DFT results

Formula & Symmetry & Case & Theory & Result & lab value \\
\hline
KBr$_{2}$Cl$_{4}$ & I$\bar{4}$2d & - & r2SCAN+rVV10 & E_above_hull 88 meV atom⁻¹; crystal binding energy relative to isolated atoms 2.00 eV per atom; DOS at the Fermi level 0.57 per eV per atom; band-structure Sommerfeld coefficient γ$_{band}$ 9.38 mJ/(mol K²); D$_{calc}$ 2.68 g/cc & - \\
Mn-Au-Sn compound MnAu$_{6}$Sn & C2/m & - & r2SCAN & E_above_hull 47 meV atom⁻¹; crystal binding energy relative to isolated atoms 3.49 eV per atom; DOS at the Fermi level 0.30 per eV per atom; band-structure Sommerfeld coefficient γ$_{band}$ 5.76 mJ/(mol K²); D$_{calc}$ 15.66 g/cc; ΔH$_{f}$ (incl. SOC) -0.112 eV per atom & - \\
GaSb & R-3m & - & r2SCAN & entropy S at T = 298.15 K 76.22 J/(mol K) & GaSb (F-43m): standard entropy 18.18 cal/(mol K) (298.15 K) \\
Tl2ThF6 & P-62m & element: F & PET-MAD, harmonic, on a structure that the potential relaxed and DFT didn't & upper edge divided by lower edge of the lowest-frequency gap in the phonon spectrum computed with a machine-learning force field (1 without a gap) 1.19; ZPE (MLIP) 33.3 meV atom⁻¹; S$_{vib}$ (298 K, MLIP) 329.4 J/(mol K); average vibrational frequency of F from a machine-learning potential 233 1/cm; mean force constant of F from a machine-learned potential 71 N/m; 1D u$_{rms}$ (F, 0 K, ML potential) 0.0705 angstrom & - \\
barium silver arsenide (BaAgAs) & P6$_{3}$/mmc & - & r2SCAN+rVV10 & heat capacity at 50 K and constant volume 39.6 J/(mol K); heat capacity at 100 K and constant volume 61.5 J/(mol K); heat capacity at 200 K and constant volume 71.1 J/(mol K); heat capacity at 298 K and constant volume 72.9 J/(mol K); heat capacity at 600 K and constant volume 74.4 J/(mol K); heat capacity at 1000 K and constant volume 74.7 J/(mol K) & - \\
Th3P2N2 & R-3m & - & r2SCAN, quasi-harmonic to first order, at constant pressure, with the electrons' part, if any & heat capacity at constant pressure at room temperature (r2SCAN) 154.7 J/(mol K) & - \\
Ta2ON2 & Cmc21 & - & PET-MAD, harmonic, at constant volume, on a structure that the potential relaxed and DFT didn't & harmonic heat capacity at 298 K by a learned potential 93.5 J/(mol K) & - \\
SnCuOS & P4/nmm & at the lattice parameters of CuGeOS & PBEsol+DMFT & electronic heat capacity coefficient 5.140 mJ/(mol K²) & - \\